Computed values

monoclinic Mo2W2Te3SSe4 (space group Pm) by r2SCAN+D3(BJ) -> conventional cell volume 264.3 Å³, number of atoms in the cell 12, volume per atom 22.03 Å³